Computed values

Compound & Symmetry & System & Method & Remark & Surface energy σ [J/m2] \\
\hline
PbS$_{2}$ & P-3m1 & (0001) surface plane & r2SCAN+rVV10 & - & 0.2 \\
Sm$_{3}$Au$_{3}$Sb$_{4}$ & I-43d & (310) surface plane & r2SCAN+rVV10 & may be polar & 1.2 \\
Sc$_{4}$MgIn$_{3}$ & I4/mmm & (101) surface plane & r²SCAN & - & 1.1 \\
Na$_{2}$CN$_{2}$ & C2/m & (010) surface plane, Na$_{2}$CN$_{2}$ termination above Na$_{2}$CN$_{2}$ & r²SCAN & - & 0.3 \\